First-principles data

At the DFT (r2SCAN) level, ordered AgW$_{0.5}$Mo$_{0.5}$O$_3$ in Fm-3m shows a lowest of the three principal plasma energies of 4.80 eV, a plasma frequency anisotropy ω$_p$,mid/ω$_p$,max along the principal axes of 1, a solar absorption efficiency of a flat surface of 50 %, a visible light transmittance of a film 200 nm thick of 9 %, a −ε$_1$/ε$_2$ at 555 nm of 0.00 and a reflectivity at 555 nm of 6 %.
At the DFT (r2SCAN) level, Ca$_3$YO$_4$ in Pm-3m shows a lowest of the three principal plasma energies of 4.13 eV, a plasma frequency anisotropy ω$_p$,mid/ω$_p$,max along the principal axes of 1, a solar absorption efficiency of a flat surface of 43 %, a visible light transmittance of a film 10 nm thick of 95 %, a −ε$_1$/ε$_2$ at 633 nm of 2.19 and a reflectivity at 633 nm of 66 %.